Formula & Space group & Case & Method & Average volume per atom [Å3/atom] \\
\hline
Hf$_{4}$Ta$_{2}$AlC$_{5}$ & #189 & - & r²SCAN & 13.2 \\
Pb2TeI2 & R-3m & - & rVV10 & 40.0 \\
TiNbFe$_{4}$ & #216 & - & r²SCAN & 13.4 \\
Co$_{3}$Pt$_{4}$Cu$_{5}$ & #156 & under uniaxial strain of +1.5% in the [11$\bar{2}$0] direction & EAM (force field) & 12.8 \\